At the PBEsol level, hexagonal Cs6Y2ScAs3Se3 (P-62m, hexagonal) shows a volume of the unit cell of 619.4 Å³ and a number of formula units Z of 1.
According to r2SCAN, cubic boron arsenide (F-43m, cubic) has a volume of the unit cell (8 atoms) of 109.4 Å³.
According to r2SCAN+rVV10, CsTlI4 (I4/mcm) has a volume of the unit cell (Z = 4) of 1194 Å³.
According to r2SCAN, monoclinic Ce3BiGe4O16 (C2, monoclinic) has a volume of the unit cell of 578.4 Å³ and a number of formula units Z of 2.
At the MACE-MPA-0 (machine-learned potential) level, tetragonal Nb4Mn5Al (P4/mmm, tetragonal) shows a volume of the unit cell of 142.5 Å³ and a number of atoms in the cell of 10.
At the PBEsol level, tetragonal Ti2Pd2In (P4/mbm, tetragonal) shows a volume of the unit cell of 165.8 Å³, a number of formula units Z of 2 and a volume per atom of 16.58 Å³.
According to r2SCAN+rVV10, triclinic C4H6N2O4 (P-1, triclinic) has a volume of the unit cell of 273.9 Å³ and a number of formula units Z of 2.
According to r2SCAN, orthorhombic CaPbTi2O6 (Amm2, orthorhombic) has a volume of the unit cell of 241.3 Å³ and a number of formula units Z of 2.
According to HSE06, hexagonal HfTaCSb (P-6m2, hexagonal) has a volume of the unit cell (8 atoms) of 131.1 Å³ and a volume per atom of 16.38 Å³.
According to LDA, orthorhombic Ge2TiSiO8 (Pmmm, orthorhombic) has a volume of the unit cell of 110.2 Å³ and a number of formula units Z of 1.
According to r2SCAN0, rock salt barium sulfide (Fm-3m, cubic) has a volume of the unit cell (8 atoms) of 263.4 Å³.
According to PBE, orthorhombic LaFeO3 (Pnma) (remark: not the ground state) has a volume of the unit cell of 237.1 Å³ and a number of atoms in the cell of 20.
At the PBE0 level, RaHfF6 (P3m1) shows a volume of the unit cell of 151.2 Å³ and a number of formula units Z of 1.
At the r2SCAN level, orthorhombic AgAl3 (Cmcm, orthorhombic) shows a volume of the unit cell (Z = 4) of 262.1 Å³.
According to PBE, Li3Mg3GaGe2 (P-62m) has a volume of the unit cell (Z = 1) of 161.1 Å³.
At the MEAM (force field) level, hexagonal MnFe3 (P-6m2, hexagonal) shows a volume of the unit cell (Z = 1) of 47.60 Å³.
According to MACE-MPA-0 (machine-learned potential), tetragonal Ba2RuSnO6 (P4/mmm, tetragonal) has a volume of the unit cell (Z = 1) of 141.1 Å³.
According to r2SCAN, monoclinic Y4SeS5 (Cm, monoclinic) has a volume of the unit cell of 528.3 Å³ and a number of atoms in the cell of 20.
According to PET-MAD-S 1.6+D3(BJ) (machine-learned potential), BaHgO2 (R-3m) has a volume of the unit cell (hexagonal axes) of 282.4 Å³ and a number of atoms in the cell of 12.
According to r2SCAN, monoclinic V2H2O (C2/m, monoclinic) has a volume of the unit cell of 96.30 Å³, a number of atoms in the cell of 10 and a volume per atom of 9.630 Å³.
At the PET-MAD-S 1.6 (machine-learned potential) level, monoclinic TaVSe5 (Pm, monoclinic) shows a volume of the unit cell (Z = 1) of 196.5 Å³ and a volume per atom of 28.07 Å³.
At the r2SCAN level, orthorhombic NiMo5 (Cmmm, orthorhombic) shows a volume of the unit cell (Z = 2) of 179.6 Å³.
At the vdW-DF2 level, Hf10ZrTiSn4Ge2 (Imm2) shows a volume of the unit cell of 805.3 Å³, a number of atoms in the cell of 36 and a volume per atom of 22.37 Å³.
According to PBE, orthorhombic Sn3GeO8 (Pmmm, orthorhombic) has a volume of the unit cell (12 atoms) of 143.2 Å³.